ordered Mg0.5Zn0.5O [Pm] by rigid-ion Morse (force field) => volume of the unit cell 189.5 Å³, number of atoms in the cell 16
Ti5Sn5O14 [P1] by DFT-PBEsol => volume of the conventional unit cell 327.6 Å³, number of formula units Z 1
Ag2Ga2SeS3 [C2] by r2SCAN+rVV10 => cell volume (16 atoms) 351.4 Å³
AlBP2 [P-4m2] by DFT (LDA) => volume of the conventional unit cell 61.66 Å³, number of atoms in the cell 4
Ru4Ge3Sn [R3] by PET-OMat-S (machine-learned potential) => cell volume (hexagonal axes) 369.5 Å³, number of formula units Z 3
nickel zirconium sulfide (NiZr3S6) [P-31c] by DFT-r2SCAN => volume of the conventional unit cell (20 atoms) 394.0 Å³
Ru5Ni5IrCo [Imm2] by DFT-r2SCAN => unit cell volume 294.5 Å³, number of formula units Z 2, volume per atom 12.27 Å³
cadmium cobalt sulfide (CdCoS2) [R3m] by DFT-HSE06 => cell volume V (hexagonal axes, Z = 3) 268.2 Å³
tantalum ditelluride [P63/mmc] by PBE+D3(BJ) => conventional cell volume 150.3 Å³, number of formula units Z 2, volume per atom 25.05 Å³
SnSbO4 [Cmmm] by r2SCAN+rVV10 => volume of the conventional unit cell (12 atoms) 152.6 Å³, volume per atom 12.72 Å³
MoCrO4 [Cmmm] by DFT-PBE (remark: doubtful: the cell's symmetry or starting geometry may have kept it from a lower structure) => unit cell volume 126.2 Å³, number of atoms in the cell 12
YRu [Pm-3m] by DFT-r2SCAN => unit cell volume (Z = 1) 39.04 Å³
La-Rh-Ga compound LaRhGa5 [P4/mmm] by PET-OMAD-S (machine-learned potential) => unit cell volume 130.9 Å³, number of atoms in the cell 7, volume per atom 18.70 Å³
Mo2SiO6 [P21/c] by DFT-r2SCAN => unit cell volume (36 atoms) 389.2 Å³
lithium barium strontium phosphide (Li2BaSrP2) [P-3m1] by N12 => unit cell volume 136.3 Å³, number of atoms in the cell 6
h-scandium nitride by revPBE => unit-cell volume (Z = 2) 55.12 Å³
Ag3Cu2 [I4/mmm] by MACE-MPA-0 (machine-learned potential) => conventional cell volume (Z = 2) 156.4 Å³, volume per atom 15.64 Å³
RhPS [P213] by DFT-r2SCAN => cell volume V 181.5 Å³, number of formula units Z 4, volume per atom 15.12 Å³
cesium calcium cadmium sulfide (Cs2CaCd2S4) [C2/m] by DFT-r2SCAN => unit cell volume (Z = 2) 527.3 Å³
Hf2S [P63/mmc] by r2SCAN+rVV10 => unit cell volume 115.1 Å³, number of formula units Z 2
Ga2Al2B3As7 [I-4m2] by PET-OMat-S (machine-learned potential) => unit-cell volume 537.9 Å³, number of formula units Z 2
aluminum vanadium nitride (Al3V3N8) [P-6] by DFT (LDA) => unit cell volume (14 atoms) 170.3 Å³, volume per atom 12.17 Å³
magnesium cadmium mercury telluride (MgCdHgTe3) [C2221] by PET-MAD-S 1.6+D3(BJ) (machine-learned potential) => unit cell volume (24 atoms) 818.9 Å³
SnSb4Te7 [P-3m1] by DFT (LDA) => unit cell volume 374.9 Å³, number of atoms in the cell 12